First-principles data

Task: estimate the r2SCAN meta-GGA result for MgTa2Ir2 (P4/mbm).
Answer: size of the Ta NMR quadrupolar coupling CQ 2097 MHz and Ta NQR frequency ν_NQR (highest line) 447 MHz

Q: What does r2SCAN+rVV10 give for a FeRh(110) (Pm-3m)/Xe(110) (Fm-3m) junction (remark: this method failed a lab check: work of separation)?
A: The work of separation W_sep is 0.204 J/m^2.

Task: estimate the r2SCAN meta-GGA result for Au3In (No. 59) (+0.75% equibiaxial strain in (001)) (remark: without LO-TO splitting).
Answer: highest optical phonon frequency at Γ 149 1/cm

Task: estimate the r2SCAN+rVV10 result for C7H8N2O3S (No. 2).
Answer: electron DOS effective mass 10 m₀, electron effective density of states (Nc) at 300 K 8.5e+20 cm⁻³, spacing of the two lowest CBs 0.11 eV, hole eff. mass 29 m₀, valence band DOS mass 16 m₀ and 300 K effective density of valence-band states NV 1.6e+21 cm⁻³